- AgPd₂Sc₂ in P4/mbm, (100) surface, 7.3-Å-thick slab: DFT-r2SCAN average nearest-neighbor distance ⟨dNN⟩ 2.714 Å, film thickness t from the outermost nuclear positions 5.717 Å, minimum atomic pair distance r_min 2.627 Å
- GaNi₃La₂Si₄ in P-4m2: DFT-r2SCAN per-atom electron population of the occupied Ga(4s) states 1.0, normalized first moment of the occupied Ga 4s projected density of states about EF -7.85 eV, per-atom electron population of the occupied Ga(4p) states 2.3, normalized first moment of the occupied Ga 4p projected density of states about EF -4.58 eV, per-atom electron population of the occupied Si(3p) states 2.9, normalized first moment of the occupied Si 3p projected density of states about EF -3.44 eV